Computed values

B4C [P1] by r2SCAN => cell volume (Z = 14) 525.0 Å³, volume per atom 7.500 Å³